amorphous Ni61Al25Nb9Ta5
functional: r2SCAN meta-GGA
remark: a learned potential made the glass; some cells are partly ordered
vibrational entropy at 300 K: 3.49 k_B per atom
zero-point energy: 38.9 meV/atom

orthorhombic iron ditelluride (FeTe2), at 1.5 GPa
functional: DFT (PBEsol)
lowest optical phonon at the zone centre (negative if imaginary): 115.2 cm⁻¹
mean linear thermal expansion coefficient at 300 K: 8.469 10⁻⁶/K
mean Grüneisen parameter at 300 K: 1.558
heat capacity at constant pressure at 300 K: 70.83 J/(mol K)
entropy at 298.15 K: 92.31 J/(mol K)
experiment: FeTe2 (Pnnm) at ambient pressure: heat capacity = 17.6 cal/(mol K) (298 K); FeTe2 (ε, Pnnm) at ambient pressure: standard entropy = 23.94 cal/(mol K) (298 K)

rhombohedral BaScTe2 [R-3m]
functional: r²SCAN+rVV10
energy above hull: 88 meV/atom
cohesive energy: 4.51 eV/atom
states at Fermi level: 0.60 per eV per atom
unenhanced Sommerfeld coefficient: 5.68 mJ/(mol K²)
density: 5.60 g/cm³
formation energy with spin-orbit coupling: -1.642 eV/atom

hexagonal Sc3Zn4Si2 [P-62m]
functional: r2SCAN meta-GGA
energy above hull: 0.0 meV/atom
cohesive energy: 3.64 eV/atom
states at Fermi level: 0.32 per eV per atom
unenhanced Sommerfeld coefficient: 6.84 mJ/(mol K²)
density: 5.09 g/cm³